Task: estimate the r2SCAN+D4 result for CuGa₂O₄H (P2₁/m).
Answer: net magnetic moment 0.00 μB/formula unit

Q: What does optB86b-vdW give for Ta2TeSe (R3m)?
A: The net moment is 0.00 μB/formula unit.

Task: estimate the r2SCAN+rVV10 result for Hg₂₄Mg₇GdPTe₃₁ (R3m) (remark: the magnetic order is undecided).
Answer: net moment 7.00 μB/formula unit

Task: estimate the DFT-r2SCAN result for Zn₂Lu₂O₅ (P6₃/mmc).
Answer: net magnetic moment 0.00 μB/formula unit

Q: What does r2SCAN+rVV10 give for AlY₃O₆ (Cmc2₁)?
A: The net magnetic moment per formula unit is 0.00 μB.

Q: What does DFT-r2SCAN give for Ni8Pt2Zn (C2/m)?
A: The net magnetic moment per formula unit is 5.82 μB.

Task: estimate the DFT-r2SCAN result for ZrTaN2 (P63/mmc).
Answer: magnetic moment 0.00 μB per formula unit

Q: What does DFT-PBE give for In₃Tl₃Cs₈ (R3)?
A: The magnetic moment is 0.00 μB/formula unit.

Task: estimate the DFT (LDA) result for UAsTe (P4/nmm).
Answer: net magnetic moment per formula unit 2.18 μB

Q: What does BEEF-vdW give for Pd₆MnMg (I4mm)?
A: The total spin moment is 4.78 μB/formula unit.

Task: estimate the DFT-r2SCAN result for BaZn2Al2 (P4/nmm).
Answer: total magnetic moment 0.00 μB per formula unit

Q: What does DFT-HSE06 give for ThCeO₄ (R3̄m)?
A: The magnetic moment is 0.00 μB per formula unit.

Task: estimate the rVV10 result for AlMoOCl₄ (C2/m) (remark: doubtful).
Answer: magnetic moment 0.10 μB per formula unit

Q: What does DFT-HSE06 give for carborundum (P6₃)?
A: The total spin moment per formula unit is 0.00 μB.

Task: estimate the DFT-r2SCAN result for GaSc₅ (Cmmm).
Answer: net magnetic moment 0.00 μB per formula unit

Q: What does TM give for AlCoFe₂Sc₂ (C2/m) (remark: another spin order may be lower)?
A: The total magnetic moment is 3.58 μB/formula unit.

Q: What does DFT-r2SCAN give for Rh₃PuB₂ (P6/mmm) (remark: other calculations of this phase find no net moment)?
A: The total spin moment is 5.52 μB/formula unit.

Q: What does r2SCAN+U give for NiK₂O₃ (Cmcm)?
A: The total spin moment is 0.00 μB per formula unit.

Task: estimate the DFT-HSE06 result for manganese dibromide (P4/nbm).
Answer: magnetic moment per formula unit 0.00 μB

Q: What does PBE+U give for Co2VP2O9 (I4cm) (remark: another spin order may be lower)?
A: The total spin moment per formula unit is 5.00 μB.

Task: estimate the r2SCAN+U+rVV10 result for GaIn₄Fe₆MnO₁₈ (Pnnm) (remark: the magnetic order is undecided).
Answer: total magnetic moment 0.00 μB per formula unit

Q: What does DFT-r2SCAN give for VTiSb₄ (P4/mcc)?
A: The net moment is 0.00 μB per formula unit.

Q: What does r2SCAN+rVV10 give for CrFr₂Se₂ (Ibam)?
A: The magnetic moment is 0.00 μB/formula unit.

Task: estimate the vdW-DF3-opt2 result for caesium tetrachlorocuprate (Pnma) (remark: in its own antiferromagnetic order).
Answer: magnetic moment per formula unit 0.00 μB